First-principles data

formula  space group  system  method  remark  result
Al2Zn3Ba  Cmcm  -  DFT-r2SCAN  -  formation energy per atom -0.25 eV atom⁻¹
AlGa3Ag4La2  P-4m2  -  DFT-r2SCAN  -  mean atoms-in-molecules (AIM) basin volume for La 23.4 Å^3; mean atoms-in-molecules (AIM) basin volume for Ag 23.6 Å^3; mean atoms-in-molecules (AIM) basin volume for Ga 19.0 Å^3; mean atoms-in-molecules (AIM) basin volume for Al 13.4 Å^3
Bi2AgSe3Cl  P21/m  missing Se atom, lattice site 2e (0.69, 0.25, 0.59), growth environment where the defect forms most readily  r²SCAN+rVV10 with HSE06 band edges  further charges may be stable  defect formation energy at the valence band maximum (q = +2) -0.21 eV; defect formation energy at the valence band maximum (q = +1) 0.78 eV; defect formation energy at the valence band maximum (q = 0) 1.03 eV
HfNbV2N4  P4/mmm  -  DFT-PBEsol  -  formation energy per atom -1.34 eV atom⁻¹
Cr2AgO6  P-1  -  r²SCAN+U  -  modulus of rigidity 11.7 GPa; E 30.2 GPa; Poisson's ratio 0.29; crystallographic density Dx 3.80 g/cm³; bulk modulus 22.3 GPa; universal anisotropy factor AU 1.3
P-4m2 InGaP2(001) [zincblende (100)] on F-43m GaP(100), fit 2  -  -  r²SCAN+rVV10  -  distance between the closest film and substrate atoms 2.35 Å; interfacial dipole shift 0.00 eV
Li6V5O12  P1  -  r²SCAN+U  -  calculated minimum direct band gap 0.40 eV
Cu3Na2Ge4O12  P-1  -  DFT-HSE06  -  largest magnitude of the magnetisation integrated over one Cu-centred atomic sphere 0.76 μ_B
Fr8Sb2Te  Immm  -  r²SCAN+rVV10  -  mean atomic volume 52.8 A^3/atom
orthorhombic LaAsTe (001) on cubic BaO (100)  -  -  r²SCAN+rVV10 with HSE06 band edges  -  valence band offset of LaAsTe with respect to BaO 1.99 eV; conduction band offset of LaAsTe with respect to BaO -0.78 eV
Sn2Ca5P6  Pbam  -  DFT-r2SCAN  -  modulus of rigidity 30.8 GPa; E 77.4 GPa; Poisson's ratio 0.26; crystallographic density Dx 3.34 g/cm³; bulk modulus 52.4 GPa; universal anisotropy factor AU 0.64
Sn0.64Ga0.2Si0.16O1.9 glass  -  -  r²SCAN+rVV10  a learned potential made the glass; this method failed its lab check; its conductivities tend to be low  kAF (T = 600 K) 0.840 W/(m K)